Compound  Symmetry  Method  Result
Mn$_{4}$CoRh$_{7}$Al$_{4}$  P$\bar{4}$3m, cubic  GGA-PBEsol  conventional cell volume 207.9 Å³; number of atoms in the cell 16
YPd$_{2}$F$_{8}$  C2/m, monoclinic  r²SCAN  conventional cell volume (Z = 2) 319.2 Å³
TiAlC$_{2}$  P4/mmm, tetragonal  r²SCAN-L  conventional cell volume 39.80 Å³; number of formula units Z 1; volume per atom 9.950 Å³
NS  Cmc2$_{1}$, orthorhombic  r²SCAN  conventional cell volume (8 atoms) 153.4 Å³